{"formula": "Ba2PrInSe5", "sg": "Cmc21", "xc": "r2SCAN+rVV10", "electron effective mass in the lightest direction [m_e]": 0.17, "maximum directional electron effective mass [m_e]": 0.50, "electron density-of-states effective mass [m_e]": 0.27, "energy of the next band above the CBM at the same k-point, relative to the CBM [eV]": 0.63, "minimum interband spacing to the next-higher band over near-edge electron states [eV]": 0.49, "energy of the lowest opposite-spin conduction state above the conduction band minimum [eV]": 0.00}